We ran DFT (r2SCAN) on Ti2MnFeRuCu (P4/nmm, No. 129) and found that its unit cell volume (Z = 10) is 811.2 Å³ and its volume per atom is 13.52 Å³.

When CsI2 (C2/m, No. 12) is calculated with PET-OMat-S (machine-learned potential), the unit cell volume (12 atoms) is 706.7 Å³.

We ran PET-OMAD-S (machine-learned potential) on TaMo (Cmmm) and found that its unit cell volume (Z = 2) is 65.44 Å³ and its volume per atom is 16.36 Å³.

When MgZnSe2 (R-3m, No. 166) is calculated with SevenNet-l3i5 (machine-learned potential), the unit cell volume (hexagonal axes) is 242.5 Å³ and the number of formula units Z is 3.

When RhSnS (P21/c, No. 14) is calculated with PET-MAD-S 1.6 (machine-learned potential), the unit cell volume is 225.7 Å³, the number of atoms in the cell is 12 and the volume per atom is 18.80 Å³.

When RbCuC2 (P42/mmc, No. 131) is calculated with DFT (r2SCAN), the unit cell volume is 199.7 Å³ and the number of formula units Z is 2.

When pyrite-type PtSb2 (Pa-3, No. 205) is calculated with PET-OMAD-S (machine-learned potential), the unit cell volume (Z = 4) is 269.9 Å³.

We ran DFT (r2SCAN) on CrN (P63mc, No. 186) and found that its unit cell volume is 128.9 Å³ and its number of formula units Z is 8.

When Ru2NiPdSi2 (P4/mmm) is calculated with hybrid DFT (HSE06), the unit cell volume is 75.97 Å³, the number of formula units Z is 1 and the volume per atom is 12.66 Å³.

When W4Si3Ge5 (Imm2, No. 44) is calculated with DFT-PBEsol, the unit cell volume is 343.8 Å³, the number of formula units Z is 2 and the volume per atom is 14.32 Å³.

When MgTiTeO6 (P312) is calculated with r²SCAN+U, the unit cell volume (Z = 1) is 100.9 Å³.

We ran DFT-PBEsol on TaGe (F-43m) and found that its unit cell volume is 197.2 Å³ and its number of atoms in the cell is 8.

We ran r²SCAN+rVV10 on NaTl5Ag4S10 (I-4) and found that its unit cell volume is 2056 Å³ and its number of formula units Z is 4.

When AgHgSCl (Pmma) is calculated with r²SCAN+rVV10, the unit cell volume is 196.2 Å³, the number of atoms in the cell is 8 and the volume per atom is 24.53 Å³.

When Cu2CoO3 (Pmmn, No. 59) is calculated with r²SCAN+U, the unit cell volume is 121.7 Å³ and the number of atoms in the cell is 12.

We ran r²SCAN+SOC on Mg4PdAg (P4/mmm) and found that its unit cell volume (Z = 1) is 111.2 Å³.

We ran HSE06+D3 on Cd2SnO4 (Pbam, No. 55) and found that its unit cell volume is 172.9 Å³ and its number of formula units Z is 2.

When In8B2AsPSb8 (C222, No. 21) is calculated with DFT-PBEsol, the unit cell volume is 1171 Å³, the number of atoms in the cell is 40 and the volume per atom is 29.28 Å³.

When SrVSn2Si2 (Amm2, No. 38) is calculated with DFT-PBEsol, the unit cell volume is 267.2 Å³, the number of atoms in the cell is 12 and the volume per atom is 22.27 Å³.

When NeLaOBr (P4/nmm) is calculated with r²SCAN+rVV10, the unit cell volume is 185.6 Å³, the number of formula units Z is 2 and the volume per atom is 23.20 Å³.

When Mg4CdSe5 (Cmc21, No. 36) is calculated with r²SCAN+rVV10, the unit cell volume is 1060 Å³ and the number of formula units Z is 4.

When Zn2Ga2Se5 (P-3m1, No. 164) is calculated with DFT (LDA), the unit cell volume (9 atoms) is 173.7 Å³.

We ran MACE-MPA-0 (machine-learned potential) on cubic SrTaO3 and found that its unit cell volume (5 atoms) is 66.98 Å³ and its volume per atom is 13.40 Å³.

When Ru2ZrAl (Fm-3m, No. 225) is calculated with DFT (r2SCAN), the unit cell volume is 244.8 Å³, the number of atoms in the cell is 16 and the volume per atom is 15.30 Å³.

We ran DFT (r2SCAN) on Sc3O4 (Cmmm, No. 65) and found that its unit cell volume is 169.4 Å³ and its number of formula units Z is 2.

We ran DFT (r2SCAN) on La3Mn2S6Cl (P21) and found that its unit cell volume is 576.0 Å³ and its number of formula units Z is 2.

When CaScGe2 (P21/m, No. 11) is calculated with DFT (r2SCAN), the unit cell volume is 172.3 Å³ and the number of atoms in the cell is 8.

When NbAsS (Immm, No. 71) is calculated with DFT-PBEsol, the unit cell volume (Z = 4) is 204.3 Å³.

We ran DFT (r2SCAN) on Mn2RhIn (F-43m, No. 216) (remark: not the ground state) and found that its unit cell volume is 253.7 Å³ and its number of atoms in the cell is 16.

We ran vdW-DF-cx on TaNb3Se2 (P4mm, No. 99) and found that its unit cell volume is 110.5 Å³ and its number of formula units Z is 1.

We ran DFT-PBEsol on Hf2ZrCN2 (P3m1, No. 156) and found that its unit cell volume (Z = 1) is 71.16 Å³.

We ran HSE06+D3 on As15Te2S16Br15 (P1) and found that its unit cell volume (Z = 1) is 1196 Å³.